Calculated properties

compound; space group; functional; reflectivity at 450 nm [%]; reflectivity at 550 nm [%]; reflectivity at 633 nm [%]; reflectivity at 650 nm [%]
Ta3Nb2In; C2/m; r2SCAN; 48; 55; 59; 59
Mo₂Al₈Si; C2/m; r2SCAN; 53; 51; 50; 49
Ni₄PdSe₈; C2/m; r2SCAN; 52; 57; 61; 62
Cu₅AuZn₄; P4/mmm; r2SCAN; 44; 79; 91; 92
LiBa₂Cu₃Sb₄; P-4m2; r2SCAN; 40; 32; 31; 32
YRh3; P63/mmc; r2SCAN; 60; 67; 68; 68
RhPt5Zn6; P2/m; r2SCAN; 51; 57; 60; 61
LaCo₂Al₉; I4₁/amd; r2SCAN; 55; 59; 60; 60
YScRuRh; F-43m; r2SCAN; 36; 40; 53; 55
YCo₂Sb₂; I4/mmm; r2SCAN; 43; 46; 45; 45
Y₂ScGa₂; P4/mbm; r2SCAN; 42; 42; 56; 58
Ti2IrN; R-3m; r2SCAN; 56; 57; 61; 62
Fe₂MnGa; Immm; r2SCAN; 47; 51; 54; 55
Mg8NiPt2; C2/m; r2SCAN; 69; 71; 71; 71
Y₂Ni₂B₂CN; P4mm; r2SCAN; 43; 42; 44; 45
Ca₂Pd₂Bi₃; C2/m; r²SCAN+rVV10; 47; 54; 57; 57